Simulation summary

Formula & Symmetry & Theory & S$_{vib}$(50 K) [J/(mol K)] & S$_{vib}$(100 K) [J/(mol K)] & S$_{vib}$(200 K) [J/(mol K)] & S$_{vib}$(298 K) [J/(mol K)] & S$_{vib}$(600 K) [J/(mol K)] & S$_{vib}$(1000 K) [J/(mol K)] \\
\hline
Cs2SiF6 & Fm-3m & DFT (r2SCAN) & 49.5 & 108.9 & 197.1 & 262.8 & 401.4 & 511.2 \\
SrMoF$_6$ & P$\bar{1}$ & r2SCAN+U & 23.2 & 69.6 & 152.8 & 216.0 & 342.4 & 441.6 \\
Ca$_{10}$(O$_2$)(PO$_4$)$_6$ & P$\bar{3}$ & DFT (r2SCAN) & 42 & 181 & 496 & 756 & 1340 & 1835 \\
TiFeIrGa & F-43m & DFT (r2SCAN) & 5.6 & 28.0 & 75.6 & 110.8 & 177.2 & 227.2 \\
K$_3$MnCrO$_8$ & R3m & DFT (r2SCAN) & 47 & 129 & 255 & 347 & 537 & 693 \\
Heusler Rh$_2$CuSn & - & DFT (r2SCAN) & 11.6 & 44.0 & 98.8 & 135.6 & 203.6 & 254.0 \\
Ag$_2$CuPO$_4$ & P1 & DFT (r2SCAN) & 34.4 & 84.8 & 161.6 & 217.6 & 335.2 & 430.4 \\
Ba$_2$ErSbO$_6$ & Fm$\bar{3}$m & DFT (r2SCAN) & 22 & 76 & 174 & 250 & 405 & 528 \\
LaGa$_2$ & P6/mmm & DFT (r2SCAN) & 17.1 & 48.3 & 92.4 & 120.6 & 171.9 & 209.7 \\
Ga$_8$As$_7$P & F$\bar{4}$3m & DFT (r2SCAN) & 51 & 162 & 360 & 501 & 768 & 970 \\
Co$_2$(AsO$_4$)Cl & P2$_1$/m & r2SCAN+U & 11.2 & 45.6 & 116.8 & 173.6 & 294.4 & 391.2 \\
FrClF4 & C2/c & DFT (r2SCAN) & 52.2 & 103.2 & 173.4 & 223.2 & 320.4 & 394.8 \\